Simulation summary

LiBaMgSiN3 (C2/m)
functional: r2SCAN+rVV10
computed smallest direct gap: 2.91 eV

MnW7S16 (P-6m2)
functional: HSE06+D3
density: 7.61 g/cm^3
energy relative to competing phases: 122 meV/atom